First-principles data

InAl2GaAs2Sb2 [Pm], -1.5% biaxial strain in the (010) plane by DFT-PBEsol -> mean atomic volume 26.5 Å³ per atom